{"compound": "MgZnAl", "space_group": "Imma", "method": "DFT (r2SCAN)", "quadrupole coupling size (Zn) [MHz]": 3.53, "highest NQR line (Zn) [MHz]": 1.02, "field gradient Vzz (Al) [×10²¹ V/m²]": 0.16, "field gradient's asymmetry (Al)": 0.39, "quadrupole coupling size (Al) [MHz]": 0.574, "highest NQR line (Al) [MHz]": 0.167}